crystal, space group, method, calculated onset above band gap [eV], onset of direct absorption at 10 per μm [eV], direct absorption at 589 nm [per μm], efficiency of an ideal solar cell 0.5 μm thick by direct absorption [%]
RuIn3, P42/mnm, r2SCAN shifted to the HSE06 gap, 0.58, 1.20, 32, 11.4
Y2GeRuO8, C2, r2SCAN shifted to the HSE06 gap, 0.06, 2.23, 2.4, 19.8
AgP3Se6, C2, r2SCAN+rVV10 shifted to the HSE06 gap, 0.50, 2.22, 4.5, 17.2
K3LiPa2S6, C2/m, r2SCAN+rVV10 shifted to the HSE06 gap, 0.00, 4.73, 0.00, 13.8
Tl2H2Te, R-3m, r2SCAN shifted to the HSE06 gap + SOC, 0.99, 1.58, 32, 0.8